Formula, Space group, System, Theory, Result
BiAl2S4, P4/nnc, "(110) surface, ending in half a plane of Bi over S, from the bulk band edges", r²SCAN, CBM depth below vacuum 2.70 eV
MgAu14Ga, No. 123, -, r²SCAN, "ε″ (interband, 0.5 eV) 103; ε″ (interband, 0.75 eV) 39; ε″ (interband, 1 eV) 17; ε″ (interband, 1.25 eV) 9.8; ε″ (interband, 1.5 eV) 6.6; ε″ (interband, 2 eV) 5.1"